Simulation summary

crystal & method & remark & result \\
\hline
amorphous Ge25Sb18Se57 & r²SCAN+rVV10 & a learned potential made the glass; this method failed its lab check; its conductivities tend to be low & κAF(100 K) 0.148 W/m-K; κAF(150 K) 0.157 W/m-K; κAF(200 K) 0.161 W/m-K; κAF(250 K) 0.163 W/m-K; κAF(400 K) 0.165 W/m-K; κAF(500 K) 0.166 W/m-K \\
amorphous Si59N36B5 at 2.596 g/cm³ & r²SCAN+rVV10 & a learned potential made the glass; this method failed its lab check; its conductivities tend to be low & κAF(600 K) 1.05 W/m-K \\
a-La₂₁.₉Al₂₀.₂O₄₇.₅N₁₀.₄ & r²SCAN+rVV10 & a learned potential made the glass; this method failed its lab check; its conductivities tend to be low & κAF(100 K) 0.371 W/m-K; κAF(150 K) 0.516 W/m-K; κAF(200 K) 0.620 W/m-K; κAF(250 K) 0.692 W/m-K; κAF(400 K) 0.805 W/m-K; κAF(500 K) 0.840 W/m-K \\
amorphous Ta31Ti27Zr27Y15 oxide & r²SCAN+rVV10 & a learned potential made the glass; this method failed its lab check; its conductivities tend to be low & κAF(600 K) 1.04 W/m-K \\
amorphous tantalum aluminum oxide (Ta₀.₅₇Al₀.₄₃O₂.₀₇) & r²SCAN+rVV10 & a learned potential made the glass; this method failed its lab check; its conductivities tend to be low & κAF(600 K) 0.907 W/m-K \\
amorphous silicon magnesium aluminum oxide (Si₀.₆₄Mg₀.₂₉Al₀.₀₇O₁.₆₇₅) & r²SCAN+rVV10 & a learned potential made the glass; this method failed its lab check; its conductivities tend to be low & κAF(600 K) 1.20 W/m-K \\
a-(Ti₀.₂₂Te₀.₇₈)O₂ & r²SCAN+rVV10 & a learned potential made the glass; this method failed its lab check; its conductivities tend to be low & κAF(600 K) 0.703 W/m-K \\
amorphous Al75Hf10Zr10Si5 oxide & r²SCAN+rVV10 & a learned potential made the glass; this method failed its lab check; its conductivities tend to be low & κAF(100 K) 0.441 W/m-K; κAF(150 K) 0.690 W/m-K; κAF(200 K) 0.884 W/m-K; κAF(250 K) 1.03 W/m-K; κAF(400 K) 1.28 W/m-K; κAF(500 K) 1.36 W/m-K \\
amorphous aluminum niobium oxide (Al₀.₇₃Nb₀.₂₇O₁.₇₇) & r²SCAN+rVV10 & a learned potential made the glass; this method failed its lab check; its conductivities tend to be low & κAF(100 K) 0.465 W/m-K; κAF(150 K) 0.710 W/m-K; κAF(200 K) 0.898 W/m-K; κAF(250 K) 1.04 W/m-K; κAF(400 K) 1.27 W/m-K; κAF(500 K) 1.35 W/m-K \\
a-Se-Ge-Ga (28 at.% Ge and 17 at.% Ga, balance Se) & r²SCAN+rVV10 & a learned potential made the glass; this method failed its lab check; its conductivities tend to be low & κAF(600 K) 0.220 W/m-K \\
a-Se-Ge-In-As (25 at.% Ge, 20 at.% In and 6 at.% As, balance Se) & r²SCAN+rVV10 & a learned potential made the glass; this method failed its lab check; its conductivities tend to be low & κAF(100 K) 0.183 W/m-K; κAF(150 K) 0.198 W/m-K; κAF(200 K) 0.204 W/m-K; κAF(250 K) 0.207 W/m-K; κAF(400 K) 0.210 W/m-K; κAF(500 K) 0.211 W/m-K \\
a-S-Sb-Ge (33 at.% Sb and 31 at.% Ge, balance S) & r²SCAN+rVV10 & a learned potential made the glass; this method failed its lab check; its conductivities tend to be low & κAF(600 K) 0.189 W/m-K \\